Calculated properties

[r2SCAN] Cu3 Te2 (space group P-42_1m, tetragonal): average partial charge on copper by Bader partitioning = 0.21 e, average partial charge on tellurium by Bader partitioning = -0.32 e
[r2SCAN] Ag2 Cu5 Pd5 (space group P-1, triclinic): average partial charge on palladium by Bader partitioning = -0.23 e, average partial charge on copper by Bader partitioning = 0.21 e, average partial charge on silver by Bader partitioning = 0.04 e